Computed values

compound, space group, system, theory, result
CoPdAu2In, P3m1, -, HISS, theoretical electronic band gap 0.00 eV
InSbF4, P2_1/c, -, r²SCAN+rVV10, magnitude of the Sb quadrupole coupling constant 451 MHz; Sb NQR frequency ν_NQR (highest line) 135 MHz
Al2CO, P-4m2, -, PBEsol, lowest optical phonon frequency at Γ (imaginary shown as negative) 298.3 cm^-1
C8H14ClN3O4, P-1, -, r²SCAN+rVV10, m*_DOS (electrons) 7.6 m₀; effective density of states for electrons at T = 300 K 5.3e+20 cm^-3; energy separation between the two lowest conduction bands 0.05 eV; hole DOS effective mass 19 m₀; effective density of states at the valence band edge at 300 K 2.1e+21 cm^-3; energy separation between the two highest valence bands 0.09 eV
Mo3Ir, Pm-3n, "Ti on the Mo site (TiMo), substituted fraction x = 1/24", HISS, "near-Fermi-level density of states (DOS, window half-width ≈ 0.4 eV) 0.742 states/eV per atom"
Rb3LiPu2Se6, C2/m, -, r²SCAN+rVV10, Se 4p-band center vs. VBM (occupied states) -1.63 eV
Rb2Zn2AsP, P-6m2, "Ba on the Rb site (BaRb), growth conditions most conducive to defect formation", r²SCAN+rVV10 with HSE06 band edges, formation energy in the +1 charge state with the Fermi level at the valence band maximum -0.14 eV; formation energy in the 0 charge state with the Fermi level at the valence band maximum 1.02 eV
Pd14AgAu, Amm2, -, r²SCAN, volume 15.3 Å^3/atom
ZrMnAs2, P4/nmm, -, r²SCAN, Bader partial charge averaged over Zr sites 1.64 e; Bader partial charge averaged over Mn sites 0.43 e; Bader partial charge averaged over As sites -1.03 e
Bi(0001)–1L PdSe2 interface, -, -, r²SCAN+rVV10, work per unit area to rigidly separate the interface 0.415 J m-2; height of the monolayer above the substrate surface 2.658 Å; work function Φ of the contact 4.231 eV; change in vacuum level upon adsorption of the 2D material 0.328 eV
Cs6RaI8, R-3, -, r²SCAN+rVV10, Vzz at the Cs nucleus -2.21 ×10²¹ V/m²; Cs-site field-gradient asymmetry parameter 0.83; magnitude of the Cs quadrupole coupling constant 0.183 MHz; Cs NQR frequency ν_NQR (highest line) 0.036 MHz; Vzz at the Ra nucleus 1.02 ×10²¹ V/m²; Ra-site field-gradient asymmetry parameter 0.00
Fe4Co3, I4/mmm, -, PBEsol, bulk modulus 218 GPa
Cr5Se6, P-31c, -, r²SCAN, Bader volume averaged over Cr sites 11.5 Å^3; Bader volume averaged over Se sites 26.8 Å^3
Cs2TeSe2, Cmc21, -, DD-r²SCANH with spin-orbit coupling, theoretical electronic band gap 1.99 eV
vertical GeSe/InSe heterostructure of monolayers, -, -, r²SCAN+rVV10, areal binding energy 16.0 meV Å⁻²; vdW gap width 3.34 Å; potential step due to the interface dipole 0.0174 eV
AlGe, Cm, -, r²SCAN, Im ε_inter at ħω = 3 eV 24; Im ε_inter at ħω = 5 eV 8.0
LuAlB2O6, R-3, +0.8% biaxial strain in the (0001) plane, PBEsol, theoretical electronic band gap 5.66 eV
Hf2Pt2GaSb, I-42d, -, HSE06 with spin–orbit coupling, undoped conductivity σ divided by scattering time τ at 600 K 6.3e-05 ×10¹⁸ per Ω m s; undoped conductivity σ divided by scattering time τ at 900 K 0.0059 ×10¹⁸ per Ω m s
LuRe2, P63/mmc, -, r²SCAN, bulk modulus 228 GPa
SrGa12O19 magnetoplumbite, -, -, r²SCAN, average electron effective mass 0.29 m₀
CsScSnI6, P312, -, r²SCAN+rVV10, Vzz at the Cs nucleus -3.43 ×10²¹ V/m²; Cs-site field-gradient asymmetry parameter 0.00; magnitude of the Cs quadrupole coupling constant 0.285 MHz; Cs NQR frequency ν_NQR (highest line) 0.061 MHz; Vzz at the Sc nucleus -0.27 ×10²¹ V/m²; Sc-site field-gradient asymmetry parameter 0.00
MgHfN2, Pnma, -, r²SCAN, rms vibrational amplitude of Mg in the a direction at 298 K 0.075 Å; r.m.s. amplitude of vibration of magnesium parallel to the b axis at 298 K 0.065 Å; root-mean-square displacement of magnesium along the c axis at 298 K 0.074 Å; rms vibrational amplitude of Hf in the a direction at 298 K 0.056 Å; r.m.s. amplitude of vibration of hafnium parallel to the b axis at 298 K 0.054 Å; root-mean-square displacement of hafnium along the c axis at 298 K 0.058 Å
TaMo7, Cmmm, -, EAM (force field), isotropic shear modulus μ (Hill approximation) 116.5 GPa; aggregate Young's modulus Y (VRH) 303.8 GPa; ν (Hill average) 0.304; isotropic aggregate VP 6.086 km s⁻¹; S-wave velocity of the polycrystalline material 3.231 km s⁻¹; Debye temperature ΘD from the average sound velocity 427.9 K
ScTi4Co3Pd12, R3m, -, r²SCAN, Young's modulus 214 GPa